Simulation summary

r2SCAN meta-GGA predicts that Sc2Hf3N4 (P-3m1, trigonal) has a shear modulus of elasticity of 145 GPa, a Young's modulus of 354 GPa, a transverse contraction ratio of 0.22, a crystallographic density Dx of 9.84 g/cc, a bulk modulus B of 213 GPa and an elastic anisotropy (universal index) of 0.17.
r2SCAN meta-GGA gives LaCr4Se8 (R-3m, rhombohedral) an rms atomic displacement of lanthanum per Cartesian direction at 298 K of 0.111 angstrom, an rms atomic displacement of chromium per Cartesian direction at 298 K of 0.101 angstrom and an rms atomic displacement of selenium per Cartesian direction at 298 K of 0.103 angstrom.